We ran DFT-PBE on PdNi5 (P2/m) (remark: another spin order may be lower) and found that its total magnetization is 3.59 μB per formula unit.
We ran PBE+U on Mg3CoO4 (Pm-3m) and found that its total spin moment is 0.00 μB per formula unit.
We ran DFT-r2SCAN on Co2PdPt3 (P-3m1) and found that its magnetic moment is 0.00 μB per formula unit.
We ran DFT-r2SCAN on Cs2La2Ta3NbO14 (Cm) and found that its total spin moment per formula unit is 0.00 μB.
When NaZnAs (P4/nmm) is calculated with r2SCAN+rVV10, the net moment per formula unit is 0.00 μB.
When stibnite (antimony trisulfide) is calculated with r2SCAN+rVV10, the total magnetization is 0.00 μB per formula unit.
When V3Sb4 (C2/m) is calculated with DFT-r2SCAN, the total magnetization per formula unit is 0.00 μ_B.
When NaAlSiO4 (I-4) is calculated with DFT-HSE06, the total magnetization per formula unit is 0.00 μ_B.
We ran DFT-r2SCAN on tantalum tetrachloride (C2/m) and found that its net moment is 0.00 μB/formula unit.
We ran DFT-r2SCAN on Sc2Co2N3Cl3 (P-6m2) (remark: not the ground state) and found that its magnetic moment per formula unit is 4.83 μB.
We ran DFT-r2SCAN on calcium peroxide (Immm) and found that its total spin moment is 0.00 μB/formula unit.
We ran r2SCAN+rVV10 on Mg3Si4O10(OH)2 (P-1) and found that its magnetic moment is 0.00 μB per formula unit.